According to DFT-r2SCAN, orthorhombic Rh<sub>5</sub>SiGe<sub>2</sub> (space group #26) has a conventional cell volume (Z = 2) of 222.6 Å³.
At the DFT-r2SCAN level, double perovskite BiNaCs<sub>2</sub>Cl<sub>6</sub> shows a unit-cell volume of 1287 Å³ and a number of formula units Z of 4.
At the DFT-r2SCAN level, Pd6Cu7 (space group P63/mmc) shows a cell volume V (Z = 2) of 340.6 Å³.
At the PET-OMat-S (machine-learned potential) level, W$_4$RuRhAl$_6$ (space group #164) shows a volume of the conventional unit cell of 175.2 Å³ and a number of formula units Z of 1.
At the DFT-r2SCAN level, Ti3Fe5RuSiGe2 (space group Cm) shows a unit-cell volume of 287.7 Å³, a number of formula units Z of 2 and a volume per atom of 11.99 Å³.
At the r2SCAN+U level, orthorhombic Fe<sub>2</sub>AgOF<sub>5</sub> (space group #51) shows a volume of the conventional unit cell (18 atoms) of 229.9 Å³.
According to DFT-PBEsol, monoclinic AgPdO<sub>2</sub> (space group #10) has a cell volume (Z = 2) of 103.8 Å³.
At the DFT-r2SCAN level, orthorhombic IrRu<sub>2</sub>Pt<sub>2</sub>MgO<sub>12</sub> (space group #65) shows a unit cell volume of 382.7 Å³ and a number of atoms in the cell of 36.